r2SCAN+rVV10 predicts that sodium scandium iodide (NaSc2I6) [P-31c, #163] has a Sc spin moment magnitude (with SOC) of 0.31 Bohr magnetons.
r2SCAN meta-GGA gives elpasolite Rb2NaYF6 [Fm-3m] a K/μ of 1.79, a speed of longitudinal sound waves of 4.32 km s⁻¹, a shear wave velocity of 2.44 km s⁻¹, an average sound speed v_avg of 2.72 km s⁻¹, a Θ_D of 313 K and a lower limit of lattice thermal conductivity of 0.77 W/(m·K).
r2SCAN+rVV10 predicts that Ag3SiSe4 [Pmn21, #31] has a plasma energy of 1.49 eV, an rms electron group velocity at E_F of 1.84 ×10⁵ m/s, a resistivity–mean free path product (ρλ) of 43.0 ×10⁻¹⁶ Ω m², a lowest Drude plasma frequency of 0.87 eV, a largest principal value of ω_p of 1.96 eV and a ρ × λ (best axis) of 25.3 ×10⁻¹⁶ Ω m².
r2SCAN+rVV10+SOC predicts that magnesium lead sulfide (MgPbS2) [P63mc, #186] has a CBM effective mass of 0.47 m_e.